Calculated properties

r2SCAN run on Ti₃Cu₄In₂ (P-3m1, No. 164) finished: main component V_zz of the EFG tensor at In = -4.20 ×10²¹ V/m², quadrupole asymmetry parameter for indium = 0.00, magnitude of C_Q(In) = 78.4 MHz, highest NQR transition frequency for In = 13.1 MHz
r2SCAN run on Mg₃Cu₄Ge₂ (P-62m, No. 189) finished: main component V_zz of the EFG tensor at Mg = -0.10 ×10²¹ V/m², quadrupole asymmetry parameter for magnesium = 0.46, magnitude of C_Q(Mg) = 0.483 MHz, highest NQR transition frequency for Mg = 0.140 MHz, main component V_zz of the EFG tensor at Ge = -2.37 ×10²¹ V/m², quadrupole asymmetry parameter for germanium = 0.00
r2SCAN+rVV10 run on BP4S3Br3 (P21/m) finished: main component V_zz of the EFG tensor at B = 0.164 ×10²¹ V/m², quadrupole asymmetry parameter for boron = 0.59, magnitude of C_Q(B) = 0.161 MHz, highest NQR transition frequency for B = 0.085 MHz
r2SCAN run on Pd₆Te (R-3m, No. 166) finished: main component V_zz of the EFG tensor at Te = 0.54 ×10²¹ V/m², quadrupole asymmetry parameter for tellurium = 0.00
r2SCAN run on Pr₂Cu₂Cd (C2/m, No. 12) finished: main component V_zz of the EFG tensor at Cu = 5.34 ×10²¹ V/m², quadrupole asymmetry parameter for copper = 0.16, magnitude of C_Q(Cu) = 28.4 MHz, highest NQR transition frequency for Cu = 14.3 MHz, main component V_zz of the EFG tensor at Cd = -7.87 ×10²¹ V/m², quadrupole asymmetry parameter for cadmium = 0.69
r2SCAN run on 3R-AgRhO₂ finished: main component V_zz of the EFG tensor at Ag = -16.4 ×10²¹ V/m², quadrupole asymmetry parameter for silver = 0.00, main component V_zz of the EFG tensor at Rh = 1.06 ×10²¹ V/m², quadrupole asymmetry parameter for rhodium = 0.00, main component V_zz of the EFG tensor at O = 1.25 ×10²¹ V/m², quadrupole asymmetry parameter for oxygen = 0.00
r2SCAN run on ZnGaAsS (R3m) finished: main component V_zz of the EFG tensor at Zn = -2.71 ×10²¹ V/m², quadrupole asymmetry parameter for zinc = 0.00, magnitude of C_Q(Zn) = 8.00 MHz, highest NQR transition frequency for Zn = 2.40 MHz, main component V_zz of the EFG tensor at Ga = 5.71 ×10²¹ V/m², quadrupole asymmetry parameter for gallium = 0.00
r2SCAN run on HfCuSn (P63mc) finished: main component V_zz of the EFG tensor at Hf = -22.9 ×10²¹ V/m², quadrupole asymmetry parameter for hafnium = 0.00, magnitude of C_Q(Hf) = 1865 MHz, highest NQR transition frequency for Hf = 400 MHz, main component V_zz of the EFG tensor at Cu = -0.54 ×10²¹ V/m², quadrupole asymmetry parameter for copper = 0.00